With DFT-r2SCAN, we obtain for ThCr2Si2-type BaRu2As2 (I4/mmm) a plasma energy ħω_p (r2SCAN) of 2.98 eV, a ρ(300 K) for 8 nm × 8 nm wire from r2SCAN of 51.2 μΩ-cm, a Ziman resistivity ρe-ph at T = 77 K (r²SCAN) of 4.89 μΩ-cm, a temperature coefficient of the phonon-limited resistivity at 300 K in r2SCAN of 0.36 % per K, a Drude relaxation time at 300 K (r2SCAN) of 19.3 fs and a resistivity anisotropy ρ_max/ρ_min of 1.62.
With DFT-r2SCAN, we obtain for Ca2RhH4 (I4/mmm) a plasma energy ħω_p (r2SCAN) of 3.17 eV, a ρ(300 K) for 8 nm × 8 nm wire from r2SCAN of 45.2 μΩ-cm, a Ziman resistivity ρe-ph at T = 77 K (r²SCAN) of 2.79 μΩ-cm, a phonon-limited temperature coefficient of resistivity α (300 K) of 0.483 % per K, a Drude relaxation time at 300 K (r2SCAN) of 18.0 fs and a resistivity anisotropy ρ_max/ρ_min (r2SCAN) of 1.68.
Calculations on CrB-type niobium monoboride with DFT-r2SCAN yield a plasma energy ħω_p (r2SCAN) of 4.90 eV, a ρ(300 K) for 8 nm × 8 nm wire from r2SCAN of 24.0 μΩ-cm, a phonon contribution to the electrical resistivity at 77 K (Ziman formula) of 0.62 μΩ-cm, a temperature coefficient of the phonon-limited resistivity at 300 K in r2SCAN of 0.46 % per K, a Drude relaxation time at 300 K (r2SCAN) of 21.0 fs and a resistivity anisotropy ρ_max/ρ_min (r2SCAN) of 1.53.